Calculated properties

At the PET-OMat-S (machine-learned potential) level, α-Sn shows a cell volume of 294.6 Å³, a number of atoms in the cell of 8 and a volume per atom of 36.83 Å³.
At the PET-OMAD-S (machine-learned potential) level, Sr₄Se₃S [Pm3̄m] shows a unit cell volume (8 atoms) of 231.7 Å³ and a volume per atom of 28.97 Å³.
At the PBEsol level, Sr₄MgTi₃O₁₀ [I4̄m2] shows a volume of the unit cell (Z = 2) of 467.6 Å³.
At the r2SCAN+rVV10 level, Dy₃TlS [Pnma] shows a unit cell volume (20 atoms) of 510.8 Å³.
At the SG4 level, YPdZn₄ [R3m] shows a volume of the unit cell (hexagonal axes) of 293.4 Å³, a number of formula units Z of 3 and a volume per atom of 16.30 Å³.
According to r2SCAN+D3(BJ), C₄H₃RuO₄P [Cc] has a unit-cell volume (52 atoms) of 740.3 Å³.
At the mBEEF level, Pt4BP [P4/mmm] shows a volume of the unit cell of 81.98 Å³, a number of atoms in the cell of 6 and a volume per atom of 13.66 Å³.
At the PBE+D3(BJ) level, InS [Fm3̄m] shows a unit cell volume of 177.6 Å³, a number of atoms in the cell of 8 and a volume per atom of 22.20 Å³.
According to PBE, antifluorite Li₂Po has a unit cell volume of 303.4 Å³ and a number of atoms in the cell of 12.
According to PET-OMAD-S (machine-learned potential), TaMo₂ [Fmmm] has a unit-cell volume of 192.2 Å³, a number of formula units Z of 4 and a volume per atom of 16.02 Å³.
At the r2SCAN level, LiGe2O3(OH)3 [Cm] shows a volume of the unit cell of 200.2 Å³ and a number of formula units Z of 2.
At the HSE06 level, SnHgS₂ [P3m1] shows a volume of the unit cell of 122.0 Å³ and a number of atoms in the cell of 4.
According to mBEEF, ScFeC₂ [P4/nmm] (remark: doubtful) has a volume of the conventional unit cell of 82.34 Å³, a number of atoms in the cell of 8 and a volume per atom of 10.29 Å³.
According to CHGNet 0.3.0 (machine-learned potential), Pb2MgSnTe4 [R3m] has a conventional cell volume (hexagonal axes) of 784.5 Å³, a number of atoms in the cell of 24 and a volume per atom of 32.69 Å³.
At the HSE06+D3 level, Te3O7 [C2/c] shows a unit-cell volume of 508.0 Å³, a number of atoms in the cell of 40 and a volume per atom of 12.70 Å³.
At the r2SCAN level, Fe₂PdPt₄Cu [P4mm] shows a unit-cell volume of 112.8 Å³ and a number of formula units Z of 1.
According to rev-vdW-DF2, PbWSe₄ [P2/m] has a cell volume of 147.6 Å³ and a number of formula units Z of 1.
At the PBEsol level, Mg₂Cd₃ZnS₆ [P2/m] shows a volume of the unit cell of 221.0 Å³ and a number of formula units Z of 1.
At the PET-MAD-S 1.6 (machine-learned potential) level, Pt₃PdGe₂Si₂ [Pm] shows a cell volume (8 atoms) of 125.8 Å³.
At the PBE0 level, hercynite (FeAl₂O₄) shows a cell volume (Z = 8) of 539.3 Å³.
At the r2SCAN+rVV10 level, TlOCl [C2/m] shows a volume of the unit cell of 464.6 Å³ and a number of atoms in the cell of 24.
At the r2SCAN+rVV10 level, MgInCl3 [Pnma] shows a conventional cell volume (20 atoms) of 500.2 Å³.
According to PBE+D3, AgInSTe [I212121] has a unit cell volume of 458.0 Å³ and a number of atoms in the cell of 16.
According to HSE06, MgSiCl₆ [R3̄] has a unit cell volume (hexagonal axes, 24 atoms) of 512.7 Å³.